Computed values

MnCu3Te2Se2 [Cmm2] / PBEsol / bulk modulus: 32 GPa
Bi2InTi5 [No. 140] / r²SCAN / volume-normalized absorption cross section of a small nanosphere in water (400–700 nm): 14 μm²/μm³ / volume-normalized absorption cross section of a small nanosphere in water (700–1350 nm): 5.8 μm²/μm³
ZnPb4S5 [No. 79] / r²SCAN / average volume per atom: 25.0 A^3/atom
AuRbPo [No. 51] / r2SCAN+rVV10 / B/G: 1.92 / longitudinal wave velocity: 2.08 km/s / speed of sound (transverse waves): 1.15 km/s / average sound speed v_avg: 1.28 km/s / Debye characteristic temperature: 115 K / minimum lattice thermal conductivity κ_min: 0.22 W/(m·K)
vertical HfNI/In2Se3-tet heterostructure of monolayers / r2SCAN+rVV10 with HSE06 band edges (remark: this method failed a lab check: barrier for holes) / hole barrier from In2Se3-tet into HfNI: -0.248 eV
Ag2Mg4Ba [No. 136] / r²SCAN / wavelength of the dip in R(λ): 640 nm / R at the reflectance dip: 69 %
Ag2MgSnS4 [P-42m] / r²SCAN / net spin moment: 0.00 Bohr magnetons per atom
Ga2EuBr8 [No. 12], 151Eu Mössbauer effect / r2SCAN+rVV10 / Eu Mössbauer shift δ (w.r.t. EuF3): -14.0 mm/s / Eu quadrupole coupling constant: 9.76 mm/s / Vzz(Eu): 7.77 ×10²¹ V/m² / EFG asymmetry parameter η at the Eu site: 0.94
Co4MnY [No. 216], Cd atom occupying a Mn lattice site, site fraction 1/4 / PBEsol / ΔE_sub: -0.32 eV
PdC2 [No. 205], lattice fixed to that of PdN2 / r²SCAN / DOS within ~0.4 eV of EF: 0.326 states/eV per atom
CsCl-type CdAg / r²SCAN / D_calc: 9.78 g/cm³ / signed distance to the hull of all other phases (positive above): -3 meV/atom / cohesive energy (E_coh): 2.03 eV per atom / electronic DOS g(EF): 0.25 per eV per atom
NpAgCsS3 [No. 63] / r2SCAN+rVV10 / magnetization: 0.22 T